Task: estimate the HSE06 result for orthorhombic intermetallic CaMg5Zn2 (Immm).
Answer: unit cell volume 367.3 Å³ and number of formula units Z 2

Task: estimate the r2SCAN+U result for triclinic calcium lead copper fluoride Ca8PbCu7F32 (P1).
Answer: unit cell volume 621.1 Å³ and number of formula units Z 1